According to r²SCAN, La6ZnIn (I4/mmm) has a volume of the unit cell (Z = 2) of 545.6 Å³.